Simulation summary

formula; symmetry; functional; result
KTlCdSnTe4; I222; r²SCAN+SOC; "cell volume V (Z = 2) 549.1 Å³; volume per atom 34.32 Å³"
Ge2ZrTiO6; Pmm2, No. 25; GGA-PBE; "cell volume 139.1 Å³; number of atoms in the cell 10"
indium zirconium sulfide (InZr4S8); R-3m, No. 166; r²SCAN; "volume of the unit cell (hexagonal axes, 39 atoms) 1040 Å³; volume per atom 26.67 Å³"
strontium calcium silver phosphide (SrCaAg2P2); P-3m1, No. 164; r²SCAN+rVV10; "cell volume 130.1 Å³; number of atoms in the cell 6"
lanthanum bismuth scandium oxide (LaBiSc2O6); P4/mmm, No. 123; SevenNet-l3i5 (machine-learned potential); "unit-cell volume 136.7 Å³; number of atoms in the cell 10"
Ni4Cu3 intermetallic; R-3m, No. 166; r²SCAN; "cell volume V (hexagonal axes) 228.5 Å³; number of formula units Z 3"
vanadium phosphide (VP2); C2/m, No. 12; r²SCAN; "volume of the unit cell 163.5 Å³; number of atoms in the cell 12"
Ra2PbTiO6; P63/mmc; r²SCAN; volume of the unit cell (Z = 4) 608.8 Å³
thallium aluminum fluoride (TlAlF4); I4/mcm, No. 140; GGA-PBEsol; "volume of the conventional unit cell (24 atoms) 330.3 Å³; volume per atom 13.76 Å³"
NaYS2; I41/amd; r²SCAN; unit cell volume (16 atoms) 355.2 Å³
cobalt scandium zirconium oxide (CoSc2ZrO6); R3, No. 146; r²SCAN+U; unit cell volume (hexagonal axes, 30 atoms) 350.7 Å³
NiCu3 intermetallic; P4/mmm, No. 123; PET-OMat-S (machine-learned potential); "volume of the unit cell 45.88 Å³; number of formula units Z 1; volume per atom 11.47 Å³"